Q: What does r²SCAN+rVV10 give for Tl₃CeMn₂Se₆ (C2/m)?
A: The Ce atomic magnetic moment μ(Ce) is 0.39 Bohr magnetons and the Mn atomic magnetic moment μ(Mn) is 4.17 Bohr magnetons.

Q: What does r2SCAN give for tetragonal Sr$_2$TiRuO$_6$ (I4/m, #87)?
A: The Ti atomic magnetic moment μ(Ti) is -0.08 Bohr magnetons and the Ru atomic magnetic moment μ(Ru) is 1.12 Bohr magnetons.